Formula & Symmetry & Case & Functional & Remark & Result \\
\hline
monoclinic Au5 Nb1 & P2/m & - & r2SCAN meta-GGA & - & D(E) averaged from about 0.4 eV below to about 0.4 eV above E$_{F}$ 0.713 states/eV per atom \\
V6AlGe & Pm-3 & neutral V-on-Ge antisite, 32-atom cell & DFT (PBEsol) & - & D(E) averaged from about 0.4 eV below to about 0.4 eV above E$_{F}$ 1.304 states/eV per atom; total spin magnetic moment of the cell 0.000 μB; largest on-site spin moment 0.000 μB \\
Zr6FeSe2 & P-62m & - & DFT-LDA & - & D(E) averaged from about 0.4 eV below to about 0.4 eV above E$_{F}$ 0.846 states/eV per atom \\
rhombohedral C3 Nb5 Ta1 & R3 & Mo$_{Ta}$, site fraction 1/4 & DFT (PBEsol) & - & D(E) averaged from about 0.4 eV below to about 0.4 eV above E$_{F}$ 0.473 states/eV per atom \\
triclinic Ca1 La3 Ni2 Si2 & P1 & - & r2SCAN+rVV10 & - & D(E) averaged from about 0.4 eV below to about 0.4 eV above E$_{F}$ 0.674 states/eV per atom \\
hexagonal Au1 La2 Si2 Zn1 & P$\bar{6}$m2 & Y$_{La}$, site fraction 1/8 & HSE06 hybrid DFT & - & D(E) averaged from about 0.4 eV below to about 0.4 eV above E$_{F}$ 0.529 states/eV per atom \\
cubic As3 Nb4 Rh4 Sb1 & P$\bar{4}$3m & - & DFT (PBEsol) & doubtful: two programs disagree under PBEsol & D(E) averaged from about 0.4 eV below to about 0.4 eV above E$_{F}$ 0.973 states/eV per atom \\
Cr6CuPt & P-4m2 & 2 + 2 superlattice & DFT (PBEsol) & - & D(E) averaged from about 0.4 eV below to about 0.4 eV above E$_{F}$ 1.144 states/eV per atom; spin polarisation in the vicinity of the Fermi level 0.12 %; largest on-site spin moment 0.738 μB \\
Ni3In & Pm-3m & V substituting for In, 1 in 8 & r2SCAN+rVV10 & - & D(E) averaged from about 0.4 eV below to about 0.4 eV above E$_{F}$ 0.708 states/eV per atom; spin polarisation in the vicinity of the Fermi level -45.09 %; total spin magnetic moment of the cell 5.416 μB; largest on-site spin moment 0.509 μB \\
orthorhombic Ag2 Cu1 Ni1 & Cmmm & SL with (m, n) = (1, 1) & WC & - & D(E) averaged from about 0.4 eV below to about 0.4 eV above E$_{F}$ 0.685 states/eV per atom \\
monoclinic VSnTeS2Se & Cm, no. 8 & using the NbSnTeS2Se cell parameters & HSE06 hybrid DFT & - & D(E) averaged from about 0.4 eV below to about 0.4 eV above E$_{F}$ 0.266 states/eV per atom; spin polarisation in the vicinity of the Fermi level 14.61 %; largest on-site spin moment 1.578 μB \\
tetragonal Ge3 Y1 & I4/mmm & - & TM & - & D(E) averaged from about 0.4 eV below to about 0.4 eV above E$_{F}$ 0.422 states/eV per atom \\
tetragonal Ge1 La1 N1 Pd1 & P4/nmm & C$_{N}$, site fraction 1/8 & r2SCAN+rVV10 & - & D(E) averaged from about 0.4 eV below to about 0.4 eV above E$_{F}$ 0.358 states/eV per atom \\
hexagonal Ca1 Cu6 Gd1 La1 & P6$_{3}$/mmc & - & HISS & - & D(E) averaged from about 0.4 eV below to about 0.4 eV above E$_{F}$ 0.476 states/eV per atom; spin polarisation in the vicinity of the Fermi level 5.26 %; largest on-site spin moment 7.239 μB \\
Sc6Sb2As3Te & C2/m & neutral Sb vacancy, 36-atom cell & HSE06 hybrid DFT & - & D(E) averaged from about 0.4 eV below to about 0.4 eV above E$_{F}$ 0.284 states/eV per atom \\
tetragonal F6 Hg1 K1 Li1 Rb1 & I$\bar{4}$m2 & - & r2SCAN-L & - & D(E) averaged from about 0.4 eV below to about 0.4 eV above E$_{F}$ 0.460 states/eV per atom \\
tetragonal Mo6 Nb1 Ta1 & P4/mmm & SL with (m, n) = (2, 2) & DFT (PBEsol) & - & D(E) averaged from about 0.4 eV below to about 0.4 eV above E$_{F}$ 0.533 states/eV per atom \\
tetragonal Si1 Ta2 & I4/mcm & - & DFT-LDA & - & D(E) averaged from about 0.4 eV below to about 0.4 eV above E$_{F}$ 0.604 states/eV per atom \\
monoclinic S3 Te5 Ti4 & Cm & same cell size and shape as Hf$_{4}$Te$_{5}$S$_{3}$ & DFT-LDA & doubtful: the average over energy may be far from the value at the Fermi level itself, and can even change the other way & D(E) averaged from about 0.4 eV below to about 0.4 eV above E$_{F}$ 0.513 states/eV per atom \\
tetragonal Co1 Fe1 Mn2 N4 & I$\bar{4}$ & - & HSE06 hybrid DFT & - & D(E) averaged from about 0.4 eV below to about 0.4 eV above E$_{F}$ 0.377 states/eV per atom \\
SrNiPdInSi & Pma2 & - & AM05 & - & D(E) averaged from about 0.4 eV below to about 0.4 eV above E$_{F}$ 0.585 states/eV per atom \\
Nb2Cu3Si & P63/mmc & Ta substituting for Nb, 1 in 12 & DFT (PBEsol) & - & D(E) averaged from about 0.4 eV below to about 0.4 eV above E$_{F}$ 0.969 states/eV per atom \\
tetragonal Al9 Ni1 Ru2 Ta4 & P4mm & ε$_{biax}$ = -3% in the (001) plane & r2SCAN meta-GGA & - & D(E) averaged from about 0.4 eV below to about 0.4 eV above E$_{F}$ 0.590 states/eV per atom; E(ε) − E(0) 16.98 meV/atom; mean biaxial stress (tension positive) -6.278 GPa \\
orthorhombic Al1 N1 Y3 & Cmcm & - & DFT-LDA & - & D(E) averaged from about 0.4 eV below to about 0.4 eV above E$_{F}$ 0.754 states/eV per atom \\